| formula | space group | case | method | result |
|---|---|---|---|---|
| Ga₂Ni₂ScSr | P3̄m1, trigonal | using the SrScPt₂Ga₂ cell parameters | PBEsol+DMFT | max. long-lived d moment (PM state) 0.075 μ_B; highest instantaneous on-site magnetic moment of the d electrons 1.011 μ_B; m*/m_band 1.144 |
| InNb₂Hf₂ | I4/mmm, tetragonal | - | PBEsol+DMFT | max. long-lived d moment (PM state) 0.093 μ_B; highest instantaneous on-site magnetic moment of the d electrons 1.728 μ_B; m*/m_band 1.050 |
| SiMnSe4 | C2/m | -1% biaxial strain in the (100) plane | PBEsol+DMFT | max. long-lived d moment (PM state) 3.115 μ_B; highest instantaneous on-site magnetic moment of the d electrons 3.355 μ_B |
| CuS₂C₂O₆F₆ | P1̄, triclinic | uniaxial [010] strain of -1% | PBEsol+DMFT | max. long-lived d moment (PM state) 0.953 μ_B; highest instantaneous on-site magnetic moment of the d electrons 0.982 μ_B |
| Pt₅Co | C2/m, monoclinic | at p = 16 GPa | PBEsol+DMFT | max. long-lived d moment (PM state) 1.497 μ_B; highest instantaneous on-site magnetic moment of the d electrons 1.865 μ_B; m*/m_band 2.143 |
| Ga₂NiHf₆ | P6̄2m, hexagonal | - | PBEsol+DMFT | max. long-lived d moment (PM state) 0.023 μ_B; highest instantaneous on-site magnetic moment of the d electrons 1.067 μ_B; m*/m_band 1.013 |
| Ag₂Co₃Rh | Amm2, orthorhombic | - | PBEsol+DMFT | max. long-lived d moment (PM state) 1.623 μ_B; highest instantaneous on-site magnetic moment of the d electrons 1.869 μ_B |
| Co₃Fe | Pmmn, orthorhombic | at p = 7.5 GPa | PBEsol+DMFT | max. long-lived d moment (PM state) 1.288 μ_B; highest instantaneous on-site magnetic moment of the d electrons 2.145 μ_B; m*/m_band 1.999 |